DFT results

When Rb2ZnBiH (P21/m) is calculated with r2SCAN+rVV10, the shortest Zn–H bond length is 1.68 Å, the shortest Zn–Bi bond length is 2.69 Å and the shortest Rb–H bond length is 2.98 Å. We ran r²SCAN on SrGeO3 (P-1) and found that its strongest infrared line wavenumber is 757 cm-1, its highest infrared intensity among the vibrational modes is 349 km/mol, its combined IR intensity of all vibrational modes is 2515 km/mol and its highest polar LO phonon frequency is 856 cm-1. When InGaAs2 (Fd-3m) is calculated with OFR2 (remark: doubtful: it includes the strain energy of another functional's geometry), the enthalpy of formation is -0.08 eV atom⁻¹. When hole transport in SrCa4Se5 (C2/m) is calculated with r2SCAN+SOC, the Seebeck coefficient S at room temperature and doping concentration 1e+18 cm⁻³ is 490 μV K⁻¹, the Seebeck coefficient S at room temperature and doping concentration 1e+19 cm⁻³ is 294 μV K⁻¹, the Seebeck coefficient S at room temperature and doping concentration 1e+20 cm⁻³ is 122 μV K⁻¹ and the Seebeck coefficient S at room temperature and doping concentration 1e+21 cm⁻³ is 33 μV K⁻¹. We ran r2SCAN+rVV10 on chalcopyrite MgSiP2 and found that its elongation of the equilibrium crystal shape is 1, its ECS flatness is 1.05, its surface area fraction of the dominant form on the equilibrium crystal shape is 56 %, its area-averaged γ of the equilibrium crystal shape (ECS) is 1.04 J m-2, its formation energy of a 5-nanometer particle is -0.342 eV atom⁻¹ and its sphericity of the equilibrium crystal shape is 0.92. We ran r²SCAN on Fr2NaAmF6 (Fm-3m) and found that its m*_DOS (electrons) is 11 m₀, its effective density of states at the conduction band edge at room temperature is 9e+20 per cm³, its CB1–CB2 separation within the CBM spin channel is 2.26 eV, its ΔE from CBM to opposite-spin CBM is 2.48 eV, its density-of-states mass md* for holes is 34 m₀ and its valence-band effective DOS at room temperature is 5e+21 per cm³. We ran r²SCAN on La8Mg2Ag (C2/m) and found that its enthalpy of formation is -0.06 eV atom⁻¹. We ran r²SCAN on Cu2Cd Laves phase (P63/mmc) and found that its plasma frequency is 7.0 eV, its root-mean-square Fermi velocity is 0.89 ×10⁶ m/s, its logarithmic moment ωln of the Eliashberg function is 12 meV, its Allen–Dynes root-mean-square phonon frequency ω2 is 15 meV, its EPC constant λ × second moment of the phonon energy ⟨ω²⟩ is 63 meV² and its phonon energy at which the cumulative electron-phonon coupling λ(ω) reaches half its total is 12 meV. When ScZrIn (I4mm) is calculated with r²SCAN, the density of states within about 0.2 eV of the Fermi energy is 0.656 states/eV per atom, the average Fermi velocity is 3.556 10⁵ m/s, the directionally averaged bare plasma frequency is 3.724 eV, the Drude plasma frequency for light polarized in the basal plane is 4.315 eV, the intraband plasma frequency ωp (E ∥ c) is 2.090 eV and the ρ × λ (directional average) is 16.43 10⁻¹⁶ Ω m². When Ti3TaAl2C2 (P3m1) is calculated with r²SCAN, the Fermi-level density of states g(EF) in the presence of SOC is 0.34 per eV per atom and the cohesion energy calculated with SO coupling is 6.25 eV atom⁻¹. We ran r²SCAN on Ga8N3As4Sb (P3m1) and found that its average volume per atom is 19.0 Å^3/atom. When Hg2CdTe3 (Cc) is calculated with r2SCAN+rVV10, the mean vibrational frequency is 89 cm-1, the first-moment Debye temperature is 171 K, the widest gap in the phonon density of states is 13 cm-1, the energy of zero-point lattice vibrations is 16.6 meV/atom and the specific heat at constant volume at 298 K is 0.164 J g⁻¹ K⁻¹. We ran r²SCAN on Zn2GaSbO6 (R3) and found that its electron–LO-phonon coupling constant αe is 1.24, its electron polaron binding energy Ep is 83 meV, its polaron effective mass m*p (electron) is 0.31 m₀, its Fröhlich α (holes) is 4.90, its hole polaron binding energy is 347 meV and its hole polaron effective mass is 16 m₀. We ran r2SCAN shifted to the HSE06 gap on Ag2CuF4 (C2/m) and found that its theoretical absorption onset relative to the band gap is 0.43 eV, its E_onset (direct absorption, α = 10/μm) is 3.44 eV, its α at 589 nm (direct transitions only) is 0.00 per μm and its ideal solar cell efficiency for a 0.5 μm thick absorber with direct absorption only is 4.6 %. We ran GGA-PBEsol on LiNbFeSn (F-43m) (ε_biax = -0.5% in the (001) plane) and found that its theoretical direct band gap is 1.310 eV. When fluorite-type PrH2 (110) grown on orthorhombic PbO (100) is calculated with r2SCAN+rVV10 (remark: this method failed a lab check: work of separation), the work of separation is 0.55 J m-2. We ran r²SCAN on AcScNpO6 (P-31c) and found that its effective mass of conduction electrons within the a–b plane is 26 m₀ and its c-axis electron effective mass is 40 m₀. We ran HSE on Y8Sn5Ge (I-4) and found that its theoretical fundamental gap including spin–orbit effects is 0.00 eV. We ran GW (G₀W₀@PBE) on RbCaH3 (Pm-3m) (+0.8% biaxial strain in the (001) plane) and found that its theoretical direct band gap is 5.850 eV. We ran vdW-DF-cx on YAlNb2O8 (C2) (remark: doubtful) and found that its orientationally averaged effective hole mass (harmonic average) is 2.416 m₀. When GaBP2 (P-4m2) (uniaxial strain ∥ [100]: +0.8%) is calculated with PBEsol on HSE06 bands+SOC, the isotropic average of the electron mobility at room temperature is 1268 cm2/V·s and the mean electron mobility transverse to the applied stress at room temperature is 1434 cm2/V·s. We ran r²SCAN on Ti4BiSb (I4mm) and found that its elastic constant C11 is 122 GPa, its elastic constant C12 is 68.7 GPa, its elastic constant C13 is 66.3 GPa, its elastic constant C33 is 192 GPa, its elastic constant C44 is 28.5 GPa and its elastic constant C66 is 93.6 GPa. We ran HSE on LiCa3OsO6(01-12) surface (R-3c) (outermost layer half a plane of LiCa, subsurface O, from the bulk band edges) and found that its surface electron affinity χ is 0.86 eV. We ran r2SCAN+U+rVV10 on LiTl3Co2Cl8 (P-3m1) and found that its electron band mass is 3.60 m₀.